First-principles data

[r2SCAN+U] CuFeAlO₄ (P2₁): isochoric specific heat at 298 K = 0.610 J/(g K)